Calculated properties

## orthorhombic Hf$_3$AlN (No. 63)
r2SCAN, harmonic results
upper limit of the r2SCAN phonon spectrum: 531 cm^-1
lowest cell-doubling phonon frequency (r2SCAN, negative if imaginary): 54 cm^-1
ω$_{upper}$/ω$_{lower}$ of the lowest phonon gap (r2SCAN, 1 for no gap): 1.405

## orthorhombic Mn$_3$Co$_2$RuAs$_3$ (No. 38)
r2SCAN, harmonic results
upper limit of the r2SCAN phonon spectrum: 310 cm^-1
lowest cell-doubling phonon frequency (r2SCAN, negative if imaginary): 16 cm^-1
upper-to-lower edge frequency ratio of the lowest phonon band gap (r2SCAN, 1 if no gap): 1
volumetric heat capacity at 298 K in the harmonic approximation (r2SCAN): 2.826 MJ/(m³·K)